formula; symmetry; case; theory; remark; result
glassy (Ta2O5)0.433(Al2O3)0.233(TiO2)0.333; -; -; DFT-r2SCAN; a learned potential made the glass; static dielectric constant 15.843
Cu5O2(AsO4)2; P-1; (110) surface, ending in CuO over O, from the bulk band edges; DFT-HSE06; -; surface EA 4.45 eV
Cl3F; Cmc21; -; HSE06+BSE; -; "ground-state direct-exciton binding energy 3.550 eV; energy of the first bright exciton 3.034 eV"
Cu2CdGeTe2Se2 (0 0 1); C2, monoclinic; half a layer of Cd termination above Te, from the bulk band edges; DFT-HSE06; -; surface EA 4.42 eV
SrMg2Cu2; C2/m, monoclinic; -; DFT-r2SCAN; -; "imaginary dielectric function ε_2 (interband only) at 3 eV 5.2; imaginary dielectric function ε_2 (interband only) at 5 eV 2.4"
Ca2InRuO6; P21/c, monoclinic; -; DFT-HSE06; -; "optical dielectric constant 5.11; RI 2.26; birefringence Δn 0.050; reflectivity below the band gap 0.149; α_e 16.7 Å³ per formula unit"
BiCd(BF4)F6; P21/c, monoclinic; -; DFT-r2SCAN; -; formation enthalpy -2.46 eV atom⁻¹
Sc2ZrMoN4 (1 2 1); P2/c, monoclinic; -; DFT-r2SCAN; -; E_vac − E_F 2.38 eV